Simulation summary

r2SCAN, quasi-harmonic to first order, at constant pressure, with the electrons' part, if any run on Al2 Fe1 U1 (Cmcm) finished: heat capacity at constant pressure at 300 K (r2SCAN) = 93.6 J/(mol K)